First-principles data

At the r²SCAN level, Ba3Ag4Al4 in I-43m shows a wavelength of the reflectance dip of 420 nm and a reflectance at the dip of 46 %.

According to r²SCAN, La2Ir2Ge in C2/c has a wavelength of the reflectance dip of 460 nm and a reflectance at the dip of 46 %.

According to r²SCAN, Y3Zn3Ge2 in Cmcm has a wavelength of the reflectance dip of 420 nm and a reflectance at the dip of 38 %.

According to r²SCAN, HfTaRu2 in Fm-3m has a wavelength of the reflectance dip of 700 nm and a reflectance at the dip of 42 %.

At the r²SCAN level, NiIn2 in Fddd shows a wavelength of the reflectance dip of 660 nm and a reflectance at the dip of 49 %.

According to r²SCAN, ordered La2ZnGa0.5Al0.5 in R-3m has a wavelength of the reflectance dip of 600 nm and a reflectance at the dip of 58 %.

At the r²SCAN level, Sc3RuPt2Ga3 in P-62m shows a wavelength of the reflectance dip of 560 nm and a reflectance at the dip of 43 %.

According to r²SCAN, V2WIr3 in P4/mmm has a wavelength of the reflectance dip of 670 nm and a reflectance at the dip of 54 %.

According to r²SCAN, CuZnGa in F-43m has a wavelength of the reflectance dip of 460 nm and a reflectance at the dip of 58 %.

At the r²SCAN level, Rh3H8 in Pm-3m shows a wavelength of the reflectance dip of 460 nm and a reflectance at the dip of 40 %.

At the r²SCAN level, NaYNiH6 in F-43m shows a wavelength of the reflectance dip of 590 nm and a reflectance at the dip of 17 %.

According to r2SCAN+rVV10, Ba2RhCu2 in R-3m has a wavelength of the reflectance dip of 560 nm and a reflectance at the dip of 41 %.

According to r2SCAN+rVV10, Cu2HgGeTe3S in Cm has a wavelength of the reflectance dip of 550 nm and a reflectance at the dip of 32 %.

According to r²SCAN, Ca2Pd3CuSb4 in P-4m2 has a wavelength of the reflectance dip of 540 nm and a reflectance at the dip of 25 %.

According to r²SCAN, La3TiP5 in P63/mcm has a wavelength of the reflectance dip of 410 nm and a reflectance at the dip of 38 %.

According to r²SCAN, AgCu2TeS in P21/m has a wavelength of the reflectance dip of 680 nm and a reflectance at the dip of 8 %.

According to r²SCAN, Hf2Ni3PdAl2 in P-4m2 has a wavelength of the reflectance dip of 630 nm and a reflectance at the dip of 36 %.

According to r²SCAN, La2TiRh4As3 in P-4m2 has a wavelength of the reflectance dip of 450 nm and a reflectance at the dip of 45 %.

At the r²SCAN level, Sc4RuRh3 in I4/mmm shows a wavelength of the reflectance dip of 410 nm and a reflectance at the dip of 33 %.

According to r²SCAN, Au2Bi in Fd-3m has a wavelength of the reflectance dip of 580 nm and a reflectance at the dip of 51 %.

At the r2SCAN+rVV10 level, Ba2Pt4BiSb3 in P-4m2 shows a wavelength of the reflectance dip of 470 nm and a reflectance at the dip of 34 %.

According to r²SCAN, Y3Mg3Pt2Ga in P-62m has a wavelength of the reflectance dip of 400 nm and a reflectance at the dip of 47 %.

At the r²SCAN level, HfPtZn2 in F-43m shows a wavelength of the reflectance dip of 400 nm and a reflectance at the dip of 39 %.

At the r²SCAN level, Y2FeGa in P4/mmm shows a wavelength of the reflectance dip of 740 nm and a reflectance at the dip of 45 %.

At the r²SCAN level, MgAg8Au2 in C2/m shows a wavelength of the reflectance dip of 400 nm and a reflectance at the dip of 35 %.

According to r²SCAN, ordered YCu2In0.5Ga1.5 in P-4m2 has a wavelength of the reflectance dip of 400 nm and a reflectance at the dip of 39 %.

According to r2SCAN+rVV10, NaAg5Cl8 in I-4 has a wavelength of the reflectance dip of 630 nm and a reflectance at the dip of 4 %.

At the r²SCAN level, ordered Sr0.8Ca0.2Mg in P4/mmm shows a wavelength of the reflectance dip of 690 nm and a reflectance at the dip of 53 %.

At the r2SCAN+rVV10 level, KAg3Br6 in Cmmm shows a wavelength of the reflectance dip of 410 nm and a reflectance at the dip of 4 %.

According to r²SCAN, Zr3ZnC in Cmcm has a wavelength of the reflectance dip of 460 nm and a reflectance at the dip of 36 %.

According to r²SCAN, ScMgZr2C in P4/mmm has a wavelength of the reflectance dip of 410 nm and a reflectance at the dip of 42 %.

At the r2SCAN+rVV10 level, AgRh2Te4 in Fd-3m shows a wavelength of the reflectance dip of 410 nm and a reflectance at the dip of 41 %.